{"formula": "VMoTe4", "sg": "P-6m2", "xc": "r2SCAN+rVV10", "calculated minimum direct energy gap [eV]": 0.26, "bandgap calculated with spin–orbit coupling (SOC) [eV]": 0.08}